We ran r2SCAN+rVV10 with HSE06 band edges on rhombohedral CaMgC₂O₆(101̄4) on top of monoclinic MgWO₄(110) and found that its barrier height for holes going from CaMgC₂O₆ to MgWO₄ is -0.27 eV and its barrier height for electrons going from MgWO₄ to CaMgC₂O₆ is 2.11 eV.

When P-3m1 Ge2Sb2Te5(0001) on P42/nmc HfO2(101) is calculated with r2SCAN+rVV10 with HSE06 band edges, the barrier height for holes going from Ge₂Sb₂Te₅ to HfO₂ is 3.64 eV and the barrier height for electrons going from HfO₂ to Ge₂Sb₂Te₅ is -2.33 eV.

When Fd-3m Si(111) on I41/a NbO2(101) is calculated with r2SCAN+rVV10 with HSE06 band edges, the barrier height for holes going from Si to NbO₂ is 0.55 eV.

When tetragonal MgGeAs₂(110) on top of tetragonal AlGaAs₂(112) [zincblende (110)], coincidence cell 2 is calculated with DFT-HSE06 (remark: not checked against measurements), the barrier height for holes going from MgGeAs₂ to AlGaAs₂ is -0.04 eV and the barrier height for electrons going from AlGaAs₂ to MgGeAs₂ is -0.28 eV.